crystal	symmetry	system	method	remark	result
GdCsTe4	P4/nbm	-	r2SCAN+rVV10 and PBEsol	-	highest polar LO phonon frequency 168 cm-1
FeNb2	I4/mmm	(100) facet, t_film = 6.2 Å	N12	-	DOS near E_F (about ±0.2 eV) 1.462 states/eV per atom; spin polarization near the Fermi level -10.44 %; largest atomic spin magnetic moment 1.938 μ_B
CaMg6Ga6	Immm	-	DFT (r2SCAN)	-	spectral extent of optical hyperbolicity 0.00 eV; ⟨ε_2^inter⟩ (800–2500 nm) 67
Fe5Ge3	C2/c	-	DFT (r2SCAN)	-	ħω_p 3.59 eV; rms electron group velocity at E_F 3.63 ×10⁵ m/s; electrical resistivity times electron MFP 17.9 ×10⁻¹⁶ Ω m²; smallest intraband plasma frequency 3.32 eV; maximum plasma energy ħω_p 3.79 eV; best-axis ρλ 16.4 ×10⁻¹⁶ Ω m²
Sn3Ir4MgCa2	P-4m2	-	DFT (r2SCAN)	-	nearest-neighbour bond length d(Ir–Sn) 2.60 Å; nearest-neighbour bond length d(Mg–Ir) 2.66 Å; nearest-neighbour bond length d(Ca–Ir) 3.30 Å
Sr5Ge2N6	C2/c	free carriers (electrons)	HSE06 + spin-orbit coupling	-	Seebeck coefficient (1e+18 cm⁻³ doping, 300 K) -339 μV K⁻¹; Seebeck coefficient (1e+19 cm⁻³ doping, 300 K) -156 μV K⁻¹; Seebeck coefficient (1e+20 cm⁻³ doping, 300 K) -44 μV K⁻¹
AuNbZr2	P4/mmm	(110) facet, t_film = 9.7 Å	HSE03	-	calculated energy band gap 0.00 eV
Pt5CaSb	R-3	-	DFT (r2SCAN)	-	main component V_zz of the EFG tensor at Sb -22.4 ×10²¹ V/m²; EFG asymmetry parameter η at the Sb site 0.00; magnitude of the Sb quadrupole coupling constant 294 MHz; highest zero-field quadrupole resonance frequency of the Sb nuclei 88.1 MHz
Ga2Ca5As6	Pbam	-	DFT (r2SCAN)	-	mean Bader effective charge Q_B of Ca 1.43 e; mean Bader effective charge Q_B of Ga 0.53 e; mean Bader effective charge Q_B of As -1.37 e
Zn2Ni9Ti	P4/mmm	-	DFT (r2SCAN)	metallic, and in good metals electrons carry most of the heat	K/μ 2.20; P-wave velocity V_P 6.05 km/s; v_t 3.22 km/s; average elastic wave velocity v_m 3.59 km/s; Debye temperature T_D 479 K; minimum lattice thermal conductivity κ_min 1.4 W/mK
BeNa2SiO4	P21/c	Pm dopant on a Na site, 4e site at (0.0, 0.21, 0.11), most favorable growth conditions for the defect	r2SCAN with HSE06 band edges	further charges may be stable	defect formation energy at mid-gap -0.26 eV
Zn2Au2Sr	I4/mmm	-	DFT (r2SCAN)	-	ħω_p 5.92 eV; rms electron group velocity at E_F 8.46 ×10⁵ m/s; electrical resistivity times electron MFP 12.9 ×10⁻¹⁶ Ω m²; smallest intraband plasma frequency 4.97 eV; maximum plasma energy ħω_p 6.34 eV; best-axis ρλ 10.9 ×10⁻¹⁶ Ω m²